First-principles data

Formula	Symmetry	Method	zz component of the Ac electric-field-gradient tensor in its principal axis system [×10²¹ V/m²]	Asymmetry parameter η of the Ac EFG tensor	zz component of the Ti electric-field-gradient tensor in its principal axis system [×10²¹ V/m²]	Asymmetry parameter η of the Ti EFG tensor	Ti NQCC (absolute value) [MHz]	Position of the highest-frequency peak in the titanium NQR spectrum [MHz]
Ac₂TiVO₆	P2₁/c	r²SCAN+U	-17.7	0.05	-0.37	0.59	2.23	0.461